Simulation summary

r2SCAN + SOC predicts that p-type carriers in CaCl$_2$·6H$_2$O (#150) has a Seebeck coefficient S at T = 900 K and doping concentration 1e+18 cm⁻³ of 791 uV/K, a Seebeck coefficient S at T = 900 K and doping concentration 1e+19 cm⁻³ of 592 uV/K, a Seebeck coefficient S at T = 900 K and doping concentration 1e+20 cm⁻³ of 394 uV/K and a Seebeck coefficient S at T = 900 K and doping concentration 1e+21 cm⁻³ of 194 uV/K.
r2SCAN + SOC gives p-type carriers in hafnium diphosphide (#62) (remark: The undoped crystal's own electrons and holes change the coefficient by 10 μV/K or more up to 10²¹ per cm³ at 300 K, up to 10²¹ at 600 K and up to 10²¹ at 900 K, and the second set's often at heavier doping and lower temperature too. Those values, of which some even have their sign reversed, hang on the overlap, and on giving electrons and holes the same relaxation time. r2SCAN can close a real gap. HSE06 gives these bands no gap) a Seebeck coefficient S at T = 900 K and doping concentration 1e+18 cm⁻³ of -9 uV/K, a Seebeck coefficient S at T = 900 K and doping concentration 1e+19 cm⁻³ of -9 uV/K, a Seebeck coefficient S at T = 900 K and doping concentration 1e+20 cm⁻³ of -7 uV/K and a Seebeck coefficient S at T = 900 K and doping concentration 1e+21 cm⁻³ of 8 uV/K.
HSE06 + SOC predicts that electrons in SiOF2 (Pnna) has a Seebeck coefficient S at T = 900 K and doping concentration 1e+18 cm⁻³ of -575 uV/K, a Seebeck coefficient S at T = 900 K and doping concentration 1e+19 cm⁻³ of -378 uV/K and a Seebeck coefficient S at T = 900 K and doping concentration 1e+20 cm⁻³ of -191 uV/K.
HSE06 + SOC gives p-type carriers in SrRh$_2$Ga$_2$ (#70) a Seebeck coefficient S at T = 900 K and doping concentration 1e+18 cm⁻³ of -46 uV/K, a Seebeck coefficient S at T = 900 K and doping concentration 1e+19 cm⁻³ of -35 uV/K, a Seebeck coefficient S at T = 900 K and doping concentration 1e+20 cm⁻³ of 68 uV/K and a Seebeck coefficient S at T = 900 K and doping concentration 1e+21 cm⁻³ of 141 uV/K.
r2SCAN + SOC gives holes in AgVF6 (C2/m) (remark: The undoped crystal's own electrons and holes change the coefficient by 10 μV/K or more up to 10¹⁹ per cm³ at 900 K, and the second set's often at heavier doping and lower temperature too. Those values hang on the gap, and on giving electrons and holes the same relaxation time. r2SCAN usually makes a gap too narrow. HSE06 gives these bands a gap of 2.10 eV) a Seebeck coefficient S at T = 900 K and doping concentration 1e+18 cm⁻³ of 544 uV/K, a Seebeck coefficient S at T = 900 K and doping concentration 1e+19 cm⁻³ of 592 uV/K, a Seebeck coefficient S at T = 900 K and doping concentration 1e+20 cm⁻³ of 449 uV/K and a Seebeck coefficient S at T = 900 K and doping concentration 1e+21 cm⁻³ of 254 uV/K.
r2SCAN + SOC predicts that p-type carriers in NASICON-type SrTi$_4$(PO$_4$)$_6$ (remark: The holes are so heavy that they may hop rather than move in bands, which the calculation assumes) has a Seebeck coefficient S at T = 900 K and doping concentration 1e+18 cm⁻³ of 846 uV/K, a Seebeck coefficient S at T = 900 K and doping concentration 1e+19 cm⁻³ of 647 uV/K, a Seebeck coefficient S at T = 900 K and doping concentration 1e+20 cm⁻³ of 449 uV/K and a Seebeck coefficient S at T = 900 K and doping concentration 1e+21 cm⁻³ of 250 uV/K.
HSE06 + SOC predicts that negative charge carriers (e⁻) in platinum(II) sulfide (#84) has a Seebeck coefficient S at T = 900 K and doping concentration 1e+18 cm⁻³ of -607 uV/K, a Seebeck coefficient S at T = 900 K and doping concentration 1e+19 cm⁻³ of -428 uV/K, a Seebeck coefficient S at T = 900 K and doping concentration 1e+20 cm⁻³ of -241 uV/K and a Seebeck coefficient S at T = 900 K and doping concentration 1e+21 cm⁻³ of -115 uV/K.
r2SCAN + SOC gives holes in GeP2S6 (R3) (remark: The undoped crystal's own electrons and holes change the coefficient by 10 μV/K or more up to 10¹⁸ per cm³ at 900 K, and the second set's often at heavier doping and lower temperature too. Those values hang on the gap, and on giving electrons and holes the same relaxation time. r2SCAN usually makes a gap too narrow. HSE06 gives these bands a gap of 1.79 eV) a Seebeck coefficient S at T = 900 K and doping concentration 1e+18 cm⁻³ of 570 uV/K, a Seebeck coefficient S at T = 900 K and doping concentration 1e+19 cm⁻³ of 620 uV/K, a Seebeck coefficient S at T = 900 K and doping concentration 1e+20 cm⁻³ of 426 uV/K and a Seebeck coefficient S at T = 900 K and doping concentration 1e+21 cm⁻³ of 226 uV/K.
r2SCAN + SOC predicts that holes in Pb3Zr2TiO9 (Cm) has a Seebeck coefficient S at T = 900 K and doping concentration 1e+18 cm⁻³ of 676 uV/K, a Seebeck coefficient S at T = 900 K and doping concentration 1e+19 cm⁻³ of 478 uV/K, a Seebeck coefficient S at T = 900 K and doping concentration 1e+20 cm⁻³ of 285 uV/K and a Seebeck coefficient S at T = 900 K and doping concentration 1e+21 cm⁻³ of 130 uV/K.
r2SCAN + SOC predicts that p-type carriers in PbP$_7$ (#14) (remark: The undoped crystal's own electrons and holes change the coefficient by 10 μV/K or more up to 10¹⁸ per cm³ at 900 K, and the second set's often at heavier doping and lower temperature too. Those values hang on the gap, and on giving electrons and holes the same relaxation time. r2SCAN usually makes a gap too narrow. HSE06 gives these bands a gap of 1.21 eV) has a Seebeck coefficient S at T = 900 K and doping concentration 1e+18 cm⁻³ of 477 uV/K, a Seebeck coefficient S at T = 900 K and doping concentration 1e+19 cm⁻³ of 423 uV/K, a Seebeck coefficient S at T = 900 K and doping concentration 1e+20 cm⁻³ of 232 uV/K and a Seebeck coefficient S at T = 900 K and doping concentration 1e+21 cm⁻³ of 59 uV/K.
r2SCAN + SOC predicts that p-type carriers in ordered Mg$_{0.5}$Cd$_{0.5}$Se (#8) has a Seebeck coefficient S at T = 900 K and doping concentration 1e+18 cm⁻³ of 713 uV/K, a Seebeck coefficient S at T = 900 K and doping concentration 1e+19 cm⁻³ of 515 uV/K, a Seebeck coefficient S at T = 900 K and doping concentration 1e+20 cm⁻³ of 320 uV/K and a Seebeck coefficient S at T = 900 K and doping concentration 1e+21 cm⁻³ of 146 uV/K.
r2SCAN + SOC predicts that p-type carriers in Ca$_5$Si$_2$N$_6$ (#12) has a Seebeck coefficient S at T = 900 K and doping concentration 1e+18 cm⁻³ of 757 uV/K, a Seebeck coefficient S at T = 900 K and doping concentration 1e+19 cm⁻³ of 559 uV/K, a Seebeck coefficient S at T = 900 K and doping concentration 1e+20 cm⁻³ of 361 uV/K and a Seebeck coefficient S at T = 900 K and doping concentration 1e+21 cm⁻³ of 167 uV/K.
r2SCAN + SOC predicts that electrons in BiAsSe3 (P21/m) (remark: The undoped crystal's own electrons and holes change the coefficient by 10 μV/K or more up to 10¹⁹ per cm³ at 600 K and up to 10²⁰ at 900 K, and the second set's often at heavier doping and lower temperature too. Those values hang on the gap, and on giving electrons and holes the same relaxation time. r2SCAN usually makes a gap too narrow. HSE06 gives these bands a gap of 0.67 eV) has a Seebeck coefficient S at T = 900 K and doping concentration 1e+19 cm⁻³ of -137 uV/K, a Seebeck coefficient S at T = 900 K and doping concentration 1e+20 cm⁻³ of -248 uV/K and a Seebeck coefficient S at T = 900 K and doping concentration 1e+21 cm⁻³ of -123 uV/K.
r2SCAN + SOC predicts that p-type carriers in C$_{26}$H$_{32}$N$_4$O$_8$Zn (#2) (remark: The holes are so heavy that they may hop rather than move in bands, which the calculation assumes) has a Seebeck coefficient S at T = 900 K and doping concentration 1e+18 cm⁻³ of 697 uV/K, a Seebeck coefficient S at T = 900 K and doping concentration 1e+19 cm⁻³ of 499 uV/K, a Seebeck coefficient S at T = 900 K and doping concentration 1e+20 cm⁻³ of 298 uV/K and a Seebeck coefficient S at T = 900 K and doping concentration 1e+21 cm⁻³ of 71 uV/K.
r2SCAN + SOC predicts that negative charge carriers (e⁻) in C$_5$H$_5$N$_2$NaO$_4$ (#2) (remark: The electrons are so heavy that they may hop rather than move in bands, which the calculation assumes) has a Seebeck coefficient S at T = 900 K and doping concentration 1e+18 cm⁻³ of -795 uV/K, a Seebeck coefficient S at T = 900 K and doping concentration 1e+19 cm⁻³ of -597 uV/K, a Seebeck coefficient S at T = 900 K and doping concentration 1e+20 cm⁻³ of -398 uV/K and a Seebeck coefficient S at T = 900 K and doping concentration 1e+21 cm⁻³ of -194 uV/K.
r2SCAN + SOC predicts that negative charge carriers (e⁻) in BeCN$_2$ (#119) has a Seebeck coefficient S at T = 900 K and doping concentration 1e+18 cm⁻³ of -725 uV/K, a Seebeck coefficient S at T = 900 K and doping concentration 1e+19 cm⁻³ of -527 uV/K, a Seebeck coefficient S at T = 900 K and doping concentration 1e+20 cm⁻³ of -333 uV/K and a Seebeck coefficient S at T = 900 K and doping concentration 1e+21 cm⁻³ of -168 uV/K.
HSE06 + SOC gives negative charge carriers (e⁻) in Ga$_4$SnSb$_2$Se (#121) a Seebeck coefficient S at T = 900 K and doping concentration 1e+18 cm⁻³ of -386 uV/K, a Seebeck coefficient S at T = 900 K and doping concentration 1e+19 cm⁻³ of -286 uV/K and a Seebeck coefficient S at T = 900 K and doping concentration 1e+20 cm⁻³ of -139 uV/K.
r2SCAN + SOC gives negative charge carriers (e⁻) in Cs$_3$(NH$_3$)$_4$F$_3$ (#220) a Seebeck coefficient S at T = 900 K and doping concentration 1e+18 cm⁻³ of -532 uV/K, a Seebeck coefficient S at T = 900 K and doping concentration 1e+19 cm⁻³ of -335 uV/K and a Seebeck coefficient S at T = 900 K and doping concentration 1e+20 cm⁻³ of -154 uV/K.
r2SCAN + SOC gives p-type carriers in chalcopyrite copper gallium diselenide (remark: The undoped crystal's own electrons and holes change the coefficient by 10 μV/K or more up to 10¹⁸ per cm³ at 600 K and up to 10¹⁹ at 900 K, and the second set's often at heavier doping and lower temperature too. Those values, of which some even have their sign reversed, hang on the gap, and on giving electrons and holes the same relaxation time. r2SCAN usually makes a gap too narrow. HSE06 gives these bands a gap of 1.30 eV) a Seebeck coefficient S at T = 900 K and doping concentration 1e+18 cm⁻³ of -88 uV/K, a Seebeck coefficient S at T = 900 K and doping concentration 1e+19 cm⁻³ of 461 uV/K, a Seebeck coefficient S at T = 900 K and doping concentration 1e+20 cm⁻³ of 326 uV/K and a Seebeck coefficient S at T = 900 K and doping concentration 1e+21 cm⁻³ of 160 uV/K.
HSE06 + SOC gives p-type carriers in Ca$_3$Mg$_2$Cu$_2$As$_4$ (#164) a Seebeck coefficient S at T = 900 K and doping concentration 1e+18 cm⁻³ of 440 uV/K, a Seebeck coefficient S at T = 900 K and doping concentration 1e+19 cm⁻³ of 339 uV/K and a Seebeck coefficient S at T = 900 K and doping concentration 1e+20 cm⁻³ of 157 uV/K.
r2SCAN + SOC predicts that negative charge carriers (e⁻) in magnesium orthosilicate (#36) has a Seebeck coefficient S at T = 900 K and doping concentration 1e+18 cm⁻³ of -516 uV/K, a Seebeck coefficient S at T = 900 K and doping concentration 1e+19 cm⁻³ of -320 uV/K and a Seebeck coefficient S at T = 900 K and doping concentration 1e+20 cm⁻³ of -142 uV/K.
r2SCAN + SOC predicts that negative charge carriers (e⁻) in Zn$_2$Ga$_2$O$_5$ (#160) has a Seebeck coefficient S at T = 900 K and doping concentration 1e+18 cm⁻³ of -454 uV/K, a Seebeck coefficient S at T = 900 K and doping concentration 1e+19 cm⁻³ of -260 uV/K and a Seebeck coefficient S at T = 900 K and doping concentration 1e+20 cm⁻³ of -100 uV/K.
r2SCAN + SOC predicts that negative charge carriers (e⁻) in Pt$_3$In$_7$ (#229) (remark: The undoped crystal's own electrons and holes change the coefficient by 10 μV/K or more up to 10²¹ per cm³ at 300 K, up to 10²¹ at 600 K and up to 10²¹ at 900 K, and the second set's often at heavier doping and lower temperature too. Those values, of which some even have their sign reversed, hang on the overlap, and on giving electrons and holes the same relaxation time. HSE06 gives these bands no gap) has a Seebeck coefficient S at T = 900 K and doping concentration 1e+18 cm⁻³ of -2 uV/K, a Seebeck coefficient S at T = 900 K and doping concentration 1e+19 cm⁻³ of -2 uV/K, a Seebeck coefficient S at T = 900 K and doping concentration 1e+20 cm⁻³ of -1 uV/K and a Seebeck coefficient S at T = 900 K and doping concentration 1e+21 cm⁻³ of 3 uV/K.
r2SCAN + SOC gives p-type carriers in MgBe$_2$Se$_3$ (#9) a Seebeck coefficient S at T = 900 K and doping concentration 1e+18 cm⁻³ of 698 uV/K, a Seebeck coefficient S at T = 900 K and doping concentration 1e+19 cm⁻³ of 500 uV/K, a Seebeck coefficient S at T = 900 K and doping concentration 1e+20 cm⁻³ of 306 uV/K and a Seebeck coefficient S at T = 900 K and doping concentration 1e+21 cm⁻³ of 136 uV/K.
HSE06 + SOC predicts that holes in ScAgSn (P-62m) has a Seebeck coefficient S at T = 900 K and doping concentration 1e+18 cm⁻³ of -4 uV/K, a Seebeck coefficient S at T = 900 K and doping concentration 1e+19 cm⁻³ of -4 uV/K, a Seebeck coefficient S at T = 900 K and doping concentration 1e+20 cm⁻³ of 0 uV/K and a Seebeck coefficient S at T = 900 K and doping concentration 1e+21 cm⁻³ of 47 uV/K.
HSE06 + SOC predicts that negative charge carriers (e⁻) in scheelite-type silver perrhenate has a Seebeck coefficient S at T = 900 K and doping concentration 1e+18 cm⁻³ of -713 uV/K, a Seebeck coefficient S at T = 900 K and doping concentration 1e+19 cm⁻³ of -515 uV/K, a Seebeck coefficient S at T = 900 K and doping concentration 1e+20 cm⁻³ of -318 uV/K and a Seebeck coefficient S at T = 900 K and doping concentration 1e+21 cm⁻³ of -134 uV/K.
HSE06 + SOC gives p-type carriers in sodium tetrafluoroaluminate (#63) a Seebeck coefficient S at T = 900 K and doping concentration 1e+18 cm⁻³ of 845 uV/K, a Seebeck coefficient S at T = 900 K and doping concentration 1e+19 cm⁻³ of 646 uV/K, a Seebeck coefficient S at T = 900 K and doping concentration 1e+20 cm⁻³ of 448 uV/K and a Seebeck coefficient S at T = 900 K and doping concentration 1e+21 cm⁻³ of 250 uV/K.
r2SCAN + SOC predicts that p-type carriers in ordered ZrSe$_{0.5}$S$_{1.5}$ (#12) (remark: The undoped crystal's own electrons and holes change the coefficient by 10 μV/K or more up to 10¹⁹ per cm³ at 900 K, and the second set's often at heavier doping and lower temperature too. Those values hang on the gap, and on giving electrons and holes the same relaxation time. r2SCAN usually makes a gap too narrow. HSE06 gives these bands a gap of 1.26 eV) has a Seebeck coefficient S at T = 900 K and doping concentration 1e+18 cm⁻³ of 150 uV/K, a Seebeck coefficient S at T = 900 K and doping concentration 1e+19 cm⁻³ of 481 uV/K, a Seebeck coefficient S at T = 900 K and doping concentration 1e+20 cm⁻³ of 305 uV/K and a Seebeck coefficient S at T = 900 K and doping concentration 1e+21 cm⁻³ of 125 uV/K.
HSE06 + SOC gives holes in Sr2SnS4 (Ama2) a Seebeck coefficient S at T = 900 K and doping concentration 1e+18 cm⁻³ of 780 uV/K, a Seebeck coefficient S at T = 900 K and doping concentration 1e+19 cm⁻³ of 582 uV/K, a Seebeck coefficient S at T = 900 K and doping concentration 1e+20 cm⁻³ of 384 uV/K and a Seebeck coefficient S at T = 900 K and doping concentration 1e+21 cm⁻³ of 191 uV/K.
HSE06 + SOC gives negative charge carriers (e⁻) in Ba$_2$SrCaSb$_2$O (#71) a Seebeck coefficient S at T = 900 K and doping concentration 1e+18 cm⁻³ of -424 uV/K, a Seebeck coefficient S at T = 900 K and doping concentration 1e+19 cm⁻³ of -282 uV/K and a Seebeck coefficient S at T = 900 K and doping concentration 1e+20 cm⁻³ of -119 uV/K.
r2SCAN + SOC predicts that negative charge carriers (e⁻) in KLiO (#64) has a Seebeck coefficient S at T = 900 K and doping concentration 1e+18 cm⁻³ of -542 uV/K, a Seebeck coefficient S at T = 900 K and doping concentration 1e+19 cm⁻³ of -346 uV/K and a Seebeck coefficient S at T = 900 K and doping concentration 1e+20 cm⁻³ of -162 uV/K.
r2SCAN + SOC predicts that electrons in Ag2HgGeTeSe3 (Cm) (remark: The undoped crystal's own electrons and holes change the coefficient by 10 μV/K or more up to 10¹⁸ per cm³ at 300 K, up to 10¹⁹ at 600 K and up to 10¹⁹ at 900 K, and the second set's often at heavier doping and lower temperature too. Those values hang on the gap, and on giving electrons and holes the same relaxation time. r2SCAN usually makes a gap too narrow. HSE06 gives these bands a gap of 0.35 eV) has a Seebeck coefficient S at T = 900 K and doping concentration 1e+18 cm⁻³ of -54 uV/K, a Seebeck coefficient S at T = 900 K and doping concentration 1e+19 cm⁻³ of -79 uV/K and a Seebeck coefficient S at T = 900 K and doping concentration 1e+20 cm⁻³ of -124 uV/K.